HSE06 with spin–orbit coupling run on NbAs (space group I4₁md), holes finished: Seebeck coefficient at 600 K and a carrier concentration of 1e+18 cm⁻³ = 0 μV K⁻¹, Seebeck coefficient at 600 K and a carrier concentration of 1e+19 cm⁻³ = 5 μV K⁻¹, Seebeck coefficient at 600 K and a carrier concentration of 1e+20 cm⁻³ = 50 μV K⁻¹, Seebeck coefficient at 600 K and a carrier concentration of 1e+21 cm⁻³ = 56 μV K⁻¹
HSE06 with spin–orbit coupling run on RhSbAs (space group P2₁/c), electrons finished: Seebeck coefficient at 600 K and a carrier concentration of 1e+18 cm⁻³ = -468 μV K⁻¹, Seebeck coefficient at 600 K and a carrier concentration of 1e+19 cm⁻³ = -413 μV K⁻¹, Seebeck coefficient at 600 K and a carrier concentration of 1e+20 cm⁻³ = -234 μV K⁻¹, Seebeck coefficient at 600 K and a carrier concentration of 1e+21 cm⁻³ = -119 μV K⁻¹
r2SCAN with spin–orbit coupling run on MoNiP₈ (space group P3̄1c), electrons (remark: The undoped crystal's own electrons and holes change the coefficient by 10 μV/K or more up to 10²⁰ per cm³ at 300 K, up to 10²¹ at 600 K and up to 10²¹ at 900 K, and the second set's often at heavier doping and lower temperature too. Those values, of which some even have their sign reversed, hang on the overlap, and on giving electrons and holes the same relaxation time. r2SCAN can close a real gap. HSE06 gives these bands no gap) finished: Seebeck coefficient at 600 K and a carrier concentration of 1e+18 cm⁻³ = 9 μV K⁻¹, Seebeck coefficient at 600 K and a carrier concentration of 1e+19 cm⁻³ = 8 μV K⁻¹, Seebeck coefficient at 600 K and a carrier concentration of 1e+20 cm⁻³ = 1 μV K⁻¹, Seebeck coefficient at 600 K and a carrier concentration of 1e+21 cm⁻³ = -41 μV K⁻¹
r2SCAN with spin–orbit coupling run on HgZnTe2 (space group P-4m2), electrons (remark: The undoped crystal's own electrons and holes change the coefficient by 10 μV/K or more up to 10¹⁸ per cm³ at 900 K, and the second set's often at heavier doping and lower temperature too. Those values hang on the gap, and on giving electrons and holes the same relaxation time. r2SCAN usually makes a gap too narrow. HSE06 gives these bands a gap of 0.67 eV) finished: Seebeck coefficient at 600 K and a carrier concentration of 1e+18 cm⁻³ = -200 μV K⁻¹, Seebeck coefficient at 600 K and a carrier concentration of 1e+19 cm⁻³ = -84 μV K⁻¹
r2SCAN with spin–orbit coupling run on Ru₂As₃P (space group Pm), holes (remark: The undoped crystal's own electrons and holes change the coefficient by 10 μV/K or more up to 10¹⁸ per cm³ at 600 K and up to 10²⁰ at 900 K, and the second set's often at heavier doping and lower temperature too. Those values hang on the gap, and on giving electrons and holes the same relaxation time. r2SCAN usually makes a gap too narrow. HSE06 gives these bands a gap of 0.84 eV) finished: Seebeck coefficient at 600 K and a carrier concentration of 1e+18 cm⁻³ = 350 μV K⁻¹, Seebeck coefficient at 600 K and a carrier concentration of 1e+19 cm⁻³ = 417 μV K⁻¹, Seebeck coefficient at 600 K and a carrier concentration of 1e+20 cm⁻³ = 252 μV K⁻¹, Seebeck coefficient at 600 K and a carrier concentration of 1e+21 cm⁻³ = 135 μV K⁻¹
r2SCAN with spin–orbit coupling run on NdOCl (space group P4/nmm), electrons finished: Seebeck coefficient at 600 K and a carrier concentration of 1e+18 cm⁻³ = -501 μV K⁻¹, Seebeck coefficient at 600 K and a carrier concentration of 1e+19 cm⁻³ = -305 μV K⁻¹, Seebeck coefficient at 600 K and a carrier concentration of 1e+20 cm⁻³ = -130 μV K⁻¹, Seebeck coefficient at 600 K and a carrier concentration of 1e+21 cm⁻³ = -78 μV K⁻¹
HSE06 run on SmAgPb (space group P6₃mc), holes finished: Seebeck coefficient at 600 K and a carrier concentration of 1e+18 cm⁻³ = -24 μV K⁻¹, Seebeck coefficient at 600 K and a carrier concentration of 1e+19 cm⁻³ = -23 μV K⁻¹, Seebeck coefficient at 600 K and a carrier concentration of 1e+20 cm⁻³ = -21 μV K⁻¹, Seebeck coefficient at 600 K and a carrier concentration of 1e+21 cm⁻³ = 15 μV K⁻¹
r2SCAN with spin–orbit coupling run on Mg₂Cd₂Te₃Se (space group C2), holes finished: Seebeck coefficient at 600 K and a carrier concentration of 1e+18 cm⁻³ = 617 μV K⁻¹, Seebeck coefficient at 600 K and a carrier concentration of 1e+19 cm⁻³ = 420 μV K⁻¹, Seebeck coefficient at 600 K and a carrier concentration of 1e+20 cm⁻³ = 234 μV K⁻¹, Seebeck coefficient at 600 K and a carrier concentration of 1e+21 cm⁻³ = 91 μV K⁻¹
r2SCAN with spin–orbit coupling run on AuS (space group C2/m), holes (remark: The undoped crystal's own electrons and holes change the coefficient by 10 μV/K or more up to 10¹⁸ per cm³ at 600 K and up to 10¹⁹ at 900 K, and the second set's often at heavier doping and lower temperature too. Those values, of which some even have their sign reversed, hang on the gap, and on giving electrons and holes the same relaxation time. r2SCAN usually makes a gap too narrow. HSE06 gives these bands a gap of 1.00 eV) finished: Seebeck coefficient at 600 K and a carrier concentration of 1e+18 cm⁻³ = 297 μV K⁻¹, Seebeck coefficient at 600 K and a carrier concentration of 1e+19 cm⁻³ = 453 μV K⁻¹, Seebeck coefficient at 600 K and a carrier concentration of 1e+20 cm⁻³ = 266 μV K⁻¹, Seebeck coefficient at 600 K and a carrier concentration of 1e+21 cm⁻³ = 112 μV K⁻¹
r2SCAN with spin–orbit coupling run on LaYO2(O2) (space group Cm), holes finished: Seebeck coefficient at 600 K and a carrier concentration of 1e+18 cm⁻³ = 834 μV K⁻¹, Seebeck coefficient at 600 K and a carrier concentration of 1e+19 cm⁻³ = 635 μV K⁻¹, Seebeck coefficient at 600 K and a carrier concentration of 1e+20 cm⁻³ = 438 μV K⁻¹, Seebeck coefficient at 600 K and a carrier concentration of 1e+21 cm⁻³ = 244 μV K⁻¹
HSE06 with spin–orbit coupling run on C₁₀H₁₀LiNO₃ (space group C2), holes (remark: The holes are so heavy that they may hop rather than move in bands, which the calculation assumes) finished: Seebeck coefficient at 600 K and a carrier concentration of 1e+18 cm⁻³ = 722 μV K⁻¹, Seebeck coefficient at 600 K and a carrier concentration of 1e+19 cm⁻³ = 524 μV K⁻¹, Seebeck coefficient at 600 K and a carrier concentration of 1e+20 cm⁻³ = 325 μV K⁻¹, Seebeck coefficient at 600 K and a carrier concentration of 1e+21 cm⁻³ = 127 μV K⁻¹
r2SCAN with spin–orbit coupling run on Ga₂TiO₅ (space group C2/c), holes finished: Seebeck coefficient at 600 K and a carrier concentration of 1e+18 cm⁻³ = 798 μV K⁻¹, Seebeck coefficient at 600 K and a carrier concentration of 1e+19 cm⁻³ = 600 μV K⁻¹, Seebeck coefficient at 600 K and a carrier concentration of 1e+20 cm⁻³ = 403 μV K⁻¹, Seebeck coefficient at 600 K and a carrier concentration of 1e+21 cm⁻³ = 210 μV K⁻¹